| crystal | space group | functional | result |
|---|---|---|---|
| InLaMg2 | F-43m, cubic | r²SCAN | ΔE_hull 82 meV per atom; E_coh 2.77 eV per atom; D(EF) 0.33 per eV per atom; bare Sommerfeld coefficient 3.12 mJ/(mol K²); mass density 4.79 g/cm³ |
| Au2La3Pd4 | C2/m, monoclinic | r²SCAN | ΔE_hull 49 meV per atom; E_coh 4.73 eV per atom; D(EF) 0.47 per eV per atom; bare Sommerfeld coefficient 9.99 mJ/(mol K²); mass density 9.92 g/cm³; energy of formation including the spin-orbit interaction -0.837 eV per atom |
| BiSc2Te | R-3m, rhombohedral | r²SCAN+rVV10 | ΔE_hull 41 meV per atom; E_coh 4.46 eV per atom; D(EF) 0.54 per eV per atom; bare Sommerfeld coefficient 5.12 mJ/(mol K²); mass density 6.81 g/cm³; energy of formation including the spin-orbit interaction -1.071 eV per atom |
| SrMg2In2 | P4/nmm | r²SCAN | ΔE_hull 46 meV per atom; E_coh 2.34 eV per atom; D(EF) 0.53 per eV per atom; bare Sommerfeld coefficient 6.20 mJ/(mol K²); mass density 4.33 g/cm³ |
| AgPt2Zn | R-3m, rhombohedral | r²SCAN | ΔE_hull 57 meV per atom; E_coh 4.23 eV per atom; D(EF) 0.43 per eV per atom; bare Sommerfeld coefficient 4.04 mJ/(mol K²); mass density 15.31 g/cm³; energy of formation including the spin-orbit interaction -0.275 eV per atom |
| As2CrMo | Pmc21, orthorhombic | r²SCAN | ΔE_hull 90 meV per atom; E_coh 3.98 eV per atom; D(EF) 0.29 per eV per atom; bare Sommerfeld coefficient 2.72 mJ/(mol K²); mass density 7.59 g/cm³ |
| Ir5MgW4 | P4/mmm, tetragonal | r²SCAN | ΔE_hull 17 meV per atom; E_coh 7.24 eV per atom; D(EF) 0.45 per eV per atom; bare Sommerfeld coefficient 10.5 mJ/(mol K²); mass density 19.17 g/cm³; energy of formation including the spin-orbit interaction -0.304 eV per atom |
| In2Pd9Sc | P4/mmm, tetragonal | r²SCAN | ΔE_hull 13 meV per atom; E_coh 4.42 eV per atom; D(EF) 0.69 per eV per atom; bare Sommerfeld coefficient 19.6 mJ/(mol K²); mass density 10.73 g/cm³ |